Computed values

NiSi2 (space group Fm-3m), (311) surface, no spin; DFT (r2SCAN); work function φ: 4.98 eV [measured: NiSi2 (Fm-3m): work function = 5.03 eV]
KEuSiS₄ (space group P2₁); DFT (r2SCAN); elastic tensor component C44: 8.5 GPa; elastic tensor component C55: 11.4 GPa; elastic tensor component C66: 16.3 GPa; elastic tensor component C15: -7.5 GPa; elastic tensor component C25: -0.7 GPa; elastic tensor component C35: -0.8 GPa
HfRh₃B (space group Pm3̄m); AM05; formation energy per atom: -0.79 eV/atom
K₃AuSe₂ (space group R3̄c); r2SCAN+rVV10 shifted to the HSE06 gap; direct absorption edge (α = 1 μm⁻¹): 3.76 eV; calculated energy difference ΔE (absorption onset minus band gap): 0.62 eV; direct absorption edge (α = 10 μm⁻¹): 4.11 eV; direct optical absorption coefficient α at λ = 589 nm: 0.00 per μm; photovoltaic efficiency limit of a 0.5 μm film from direct optical transitions: 0.7 %
BaIr₂P₂ (space group I4/mmm); DFT (r2SCAN); first-neighbor distance r(Ir–P): 2.36 Å; first-neighbor distance r(Ba–P): 3.39 Å
TiIrCoIn (space group F4̄3m); OFR2; D(E) averaged from about 0.2 eV below to about 0.2 eV above E_F: 0.363 states/eV per atom; average Fermi velocity: 3.860 10⁵ m/s; spin polarisation of the electronic states near the Fermi level: 86.54 %; maximum atom-resolved spin moment: 1.156 μB
Sc₃TlB (space group Pm3̄m); DFT (r2SCAN); superconducting gap Δ: 0.46 meV; relative width of the superconducting gap distribution: 45 %; λ_L: 87 nm; coherence length in the superconducting state: 82 nm; Sommerfeld constant γ including the electron-phonon factor (1 + λ): 15 mJ/(K² mol of formula units); density of states at the Fermi level for both spins: 0.79 per eV per atom
Mo₅Cr₄(310) surface (space group I4/mmm), spin-restricted; DFT (LDA); work function φ: 4.19 eV
CSi9 (space group I-4); DFT-PBEsol; m_h* (harmonic average over directions): 0.351 m_e; Voigt–Reuss–Hill shear modulus: 72.17 GPa; modulus of elasticity (Hill average): 177.4 GPa; C11: 190.3 GPa; C12: 60.35 GPa
LuTe₃ (space group Cmcm); r2SCAN+rVV10 (remark: metallic, and in good metals electrons carry most of the heat); ratio of bulk to shear moduli (K/G): 1.94; longitudinal elastic wave velocity (v_l): 3.18 km/s; S-wave velocity V_S: 1.76 km/s; mean sound velocity v_m: 1.96 km/s; Debye characteristic temperature: 190 K; minimum lattice thermal conductivity: 0.39 W/m·K
BaAu4Al8Si (space group P4mm); DFT (r2SCAN); dip position in the reflection spectrum: 570 nm; dip reflectivity R_dip: 34 %
ordered Hf₀.₈₇₅Zr₀.₁₂₅N (space group P1̄), neutral hafnium vacancy defect (Vac_Hf) (site 4 of 4), supercell size: 32 atoms; LDA (VWN); D(E) averaged from about 0.4 eV below to about 0.4 eV above E_F: 0.254 states/eV per atom
BaGaSnSb₃ (space group P2₁/m); DFT-PBEsol; length of lattice vector a: 9.177 Å; lattice parameter b: 4.496 Å; c lattice constant: 9.258 Å; mass per unit volume: 6.040 g cm⁻³; average nearest-neighbor distance: 2.911 Å; cell angle beta (conventional cell): 95.82 °
NbFeAl₂ (space group P4/mmm); DFT (r2SCAN); d ln M/d ln V: 2.97; B: 146 GPa
GeO2 (space group P2/m); DFT (r2SCAN); magnetic moment per atom: 0.00 μB/atom
WMn3B4 (space group Pm); DFT (r2SCAN); volume: 9.1 Å3/atom
Sr2DyMoO6 (space group P21/c); r2SCAN+U; electric field gradient (EFG) V_zz at strontium nuclei: -4.97 ×10²¹ V/m²; asymmetry parameter of the electric field gradient at Sr: 0.41; absolute value of the nuclear quadrupole coupling constant of strontium: 36.6 MHz; Sr NQR frequency ν_NQR (highest line): 6.02 MHz; electric field gradient (EFG) V_zz at molybdenum nuclei: 9.60 ×10²¹ V/m²; asymmetry parameter of the electric field gradient at Mo: 0.26
TlFeTiS₃ (space group P1̄); DFT (r2SCAN); formation energy per atom: -1.01 eV/atom
Zn2ScSbO6 (space group R3); DFT (r2SCAN); elastic tensor component C15: -8.1 GPa
RbPbPaS₄ (space group Imma); r2SCAN+rVV10; first-neighbor distance r(Pa–S): 2.58 Å; first-neighbor distance r(Pb–S): 2.92 Å; first-neighbor distance r(Rb–S): 3.17 Å
NaPbYF₆ (space group P4₂nm); DFT (r2SCAN); formation energy per atom: -3.43 eV/atom
Ca2ZnAsN (space group P21/m); r2SCAN+rVV10; K_0: 67 GPa
TiNbGa (space group P63/mmc); DFT (r2SCAN); reflectivity (450 nm): 55 %; reflectivity (550 nm): 56 %; reflectivity (633 nm): 56 %; reflectivity (650 nm): 55 %
TiMoFe₄(210) surface (space group F4̄3m); DFT (r2SCAN); specific surface energy: 2.71 J m-2